1. LiYTe₂ (R3̄m): PBEsol softest optical mode frequency at q = 0 (negative if unstable) 93.36 cm-1
2. amorphous Ge2As3Se5: HSE06 (remark: a learned potential made the glass) theoretical band gap including tail states 1.71 eV
3. Na3CoIn3O8 (R-3m): r²SCAN+U magnitude of e²qQ/h at the Co site 137 MHz, frequency of the uppermost Co NQR line 29.3 MHz, EFG V_zz (In) 10.0 ×10²¹ V/m², asymmetry parameter η of the In EFG tensor 0.20, magnitude of e²qQ/h at the In site 188 MHz, frequency of the uppermost In NQR line 31.2 MHz
4. Mg₄PdAg₂ (R3̄m): r2SCAN imaginary part of the interband dielectric function at 3 eV 6.5, imaginary part of the interband dielectric function at 5 eV 2.7